First-principles data

r2SCAN run on Lu-123 (Ba2LuCu3O7) finished: closest Cu–O contact distance = 1.85 Å, closest Lu–O contact distance = 2.35 Å, closest Ba–O contact distance = 2.72 Å
r2SCAN+U run on CoSc2SnO6 in R3 finished: shear modulus μ = 72.0 GPa, Young modulus = 191 GPa, transverse contraction ratio = 0.32, mass per unit volume = 5.21 g/cm³, inverse volume compressibility = 178 GPa, universal elastic anisotropy index = 0.14
r2SCAN run on La2YAg2 in P4/mbm finished: ΔHf = -0.2 eV/atom
r2SCAN with spin–orbit coupling run on β-Al2TiO5, hole-type charge carriers finished: thermopower at 600 K for a doping level of 1e+18 cm⁻³ = 636 μV/K, thermopower at 600 K for a doping level of 1e+19 cm⁻³ = 439 μV/K, thermopower at 600 K for a doping level of 1e+20 cm⁻³ = 251 μV/K, thermopower at 600 K for a doping level of 1e+21 cm⁻³ = 122 μV/K
r2SCAN with HSE06 band edges run on Cu2CdSiS4 in Pmn21, Cd vacancy, in the growth that favours it most (remark: further charges may be stable) finished: defect formation energy E^f for a mid-gap Fermi level = 0.45 eV
r2SCAN run on LiLa3HfTiO9 in P-1 finished: shear modulus μ = 75 GPa, Young modulus = 187 GPa
RPBE run on LiRhZnGe in F-43m, (111) surface finished: energy of hydrogen adsorption with the revised Perdew–Burke–Ernzerhof (RPBE) functional = -0.03 eV
r2SCAN run on Ba2YNbO6 in I4/m finished: valence-band separation Ev1 − Ev2 = 0.00 eV
r2SCAN+rVV10 with HSE06 band edges run on stibioclaudetite (SbAsO3) in P21/c, As_i, in the growth regime where the defect forms most readily (remark: further charges may be stable) finished: defect formation energy E^f for a mid-gap Fermi level = 3.17 eV
vdW-DF2 run on SbSe2 in P-3m1, 2D slab, 3L finished: cleavage energy = 0.3 J/m2
r2SCAN run on MgTiIrAl in F-43m, for T = 600 K finished: 50% thermal conductivity accumulation frequency at 100 nm grain size = 84 cm^-1, 90% thermal conductivity accumulation frequency at 100 nm grain size = 258 cm^-1
SevenNet-0 (machine-learned potential) run on Ti5RuFe4 in P4/mmm (remark: without LO-TO splitting) finished: maximum zone-center phonon frequency (no LO-TO splitting) = 293 cm^-1
r2SCAN run on BaAg in Pnma finished: rms vibrational amplitude of Ba in the a direction at 298 K = 0.141 Å, rms vibrational amplitude of Ba in the b direction at 298 K = 0.141 Å, Ba c-axis RMS displacement at 298 K = 0.142 Å, rms vibrational amplitude of Ag in the a direction at 298 K = 0.150 Å, rms vibrational amplitude of Ag in the b direction at 298 K = 0.140 Å, Ag c-axis RMS displacement at 298 K = 0.156 Å
r2SCAN+rVV10 run on Pd2SnO6 in C2/m, for T = 600 K finished: force from third-order IFCs as % of that from second-order IFCs at classical thermal displacements = 18, percent 4-phonon contribution to τ⁻¹ of heat-carrying phonons = 8, coherence contribution to lattice thermal conductivity in percent = 2
MACE-MPA-0 (machine-learned potential) run on RbTlCu2F6 in I422, at 4 GPa finished: V/N = 14 A^3/atom
r2SCAN run on Hf12TiAl3 in P4/mmm finished: unscreened plasma frequency = 2.53 eV, √⟨v_F²⟩ = 2.30 ×10⁵ m/s, ρ0λ product = 18.8 ×10⁻¹⁶ Ω m², minimum plasma energy ħω_p = 2.11 eV, plasma frequency along the direction where it is highest = 2.72 eV, resistivity scaling figure of merit ρλ for the best axis = 16.1 ×10⁻¹⁶ Ω m²